Calculated properties

Within r2SCAN, Ti on Hf's site next to Zr on Hf's site in HfO2 (Pca21) is found to have a (+2/+1) level relative to the valence band maximum of -0.25 eV, a (+1/0) level relative to the valence band maximum of -0.10 eV, a (0/-1) level relative to the valence band maximum of 3.29 eV and a (-1/-2) level relative to the valence band maximum of 4.33 eV.
Within HSE06, the hafnium self-interstitial (Hfᵢ) in lithium hexafluorohafnate (P3̄1m) is found to have a (+2/+1) level relative to the valence band maximum of 7.53 eV and a (+2/+1) level's depth below the conduction band minimum of 2.37 eV.
Within DD-RSH-CAM, aluminum substituting for tin (AlSn) in SnTi₂O₆ (P3̄1m) is found to have a (0/-1) level relative to the valence band maximum of 1.69 eV and a (0/-1) level's depth below the conduction band minimum of 2.68 eV.
A tungsten vacancy (VW) in tungsten disulfide (P6̄m2) (site 2h at 1/3 2/3 0.32) was studied in r2SCAN+rVV10 with HSE06 band edges (remark: further charges may be stable), where its (0/-1) level relative to the valence band maximum equals 0.46 eV, its (0/-1) level's depth below the conduction band minimum equals 1.22 eV, its (-1/-2) level relative to the valence band maximum equals 1.02 eV and its (-1/-2) level's depth below the conduction band minimum equals 0.66 eV.
An arsenic-on-aluminum antisite (AsAl) in Al₂Sr₃As₄ (C2/c) was studied in HSE06 (remark: further charges may be stable), where its (+2/+1) level relative to the valence band maximum equals 0.22 eV, its (+2/+1) level's depth below the conduction band minimum equals 1.55 eV, its (+1/0) level relative to the valence band maximum equals 0.40 eV, its (+1/0) level's depth below the conduction band minimum equals 1.38 eV, its (0/-2) level relative to the valence band maximum equals 1.33 eV and its (0/-2) level's depth below the conduction band minimum equals 0.45 eV.
Si on Ga's site in ZnGa2GeN4 (I-42m) was studied in HSE06, where its (+1/0) level relative to the valence band maximum equals 2.96 eV and its (+1/0) level's depth below the conduction band minimum equals 0.03 eV.
Lithium substituting for magnesium (LiMg) in ordered MgTe₀.₅Se₀.₅ (P3m1) (site 1a at 0 0 0) was studied in r2SCAN+rVV10 with HSE06 band edges (remark: further charges may be stable), where its (0/-1) level relative to the valence band maximum equals 0.54 eV and its (0/-1) level's depth below the conduction band minimum equals 2.12 eV.
Within r2SCAN+rVV10 with HSE06 band edges, iridium substituting for molybdenum (IrMo) in 2H-molybdenum disulphide (P6₃/mmc) is found to have a (+1/0) level relative to the valence band maximum of 0.58 eV, a (+1/0) level's depth below the conduction band minimum of 0.90 eV, a (0/-1) level relative to the valence band maximum of 0.83 eV and a (0/-1) level's depth below the conduction band minimum of 0.64 eV.
Within HSE06, interstitial Ga in In3GaO6 (Ia-3) (remark: further charges may be stable) is found to have a (+3/+2) level relative to the valence band maximum of 2.54 eV, a (+3/+2) level's depth below the conduction band minimum of 0.21 eV, a (+2/+1) level relative to the valence band maximum of 2.65 eV, a (+2/+1) level's depth below the conduction band minimum of 0.09 eV, a (+1/0) level relative to the valence band maximum of 2.72 eV and a (+1/0) level's depth below the conduction band minimum of 0.02 eV.
Within HSE06, chromium substituting for lithium (CrLi) in Nb₃TaLi₄O₁₂ (R3) (site 3a at 0 0 0.5) (remark: further charges may be stable) is found to have a (+5/+4) level relative to the valence band maximum of 0.77 eV, a (+5/+4) level's depth below the conduction band minimum of 4.34 eV, a (+4/+3) level relative to the valence band maximum of 0.92 eV, a (+4/+3) level's depth below the conduction band minimum of 4.19 eV, a (+3/+2) level relative to the valence band maximum of 1.51 eV and a (+3/+2) level's depth below the conduction band minimum of 3.61 eV.
An oxygen vacancy (VO) in uranyl chloride (Pnma) (site 4c at 0.3 0.25 0.94) was studied in DD-RSH-CAM (remark: further charges may be stable), where its (+1/0) level relative to the valence band maximum equals 1.65 eV and its (+1/0) level's depth below the conduction band minimum equals 3.73 eV.
Na on Cu's site next to interstitial H in Cu2O (Pn-3m) was studied in r2SCAN, where its (+1/0) level relative to the valence band maximum equals 0.05 eV.